First-principles data

monoclinic BeZn$_{2}$MgTe$_{4}$ (space group No. 7) / r2SCAN+rVV10 / unit cell volume (16 atoms) 445.3 Å³
cubic ZrC$_{12}$ (space group No. 225) / LDA / unit cell volume (Z = 4) 352.1 Å³
Hf3Zr2TiAu3Cu3 (space group Cmm2) / SevenNet-0 (machine-learned potential) / unit cell volume (24 atoms) 428.7 Å³ / volume per atom 17.86 Å³
monoclinic AlZn$_{2}$CuSe$_{4}$ (space group No. 6) / PET-OMat-S+D3(BJ) (machine-learned potential) / unit cell volume (8 atoms) 176.4 Å³ / volume per atom 22.05 Å³